Simulation summary

Formula & Space group & Theory & Result \\
\hline
AlB$_2$Co$_2$ & I4/mmm & DFT-r2SCAN & unit cell volume 91.30 Å³; number of atoms in the cell 10 \\
Hf2Fe7 & C2/m & PET-OMat-S (machine-learned potential) & unit cell volume (Z = 2) 238.6 Å³ \\
AgHf$_2$ & I4/mmm & DFT (LDA) & unit cell volume 115.6 Å³; number of atoms in the cell 6 \\
NbReSe4 & Pm & vdW-DF & unit cell volume (6 atoms) 142.2 Å³ \\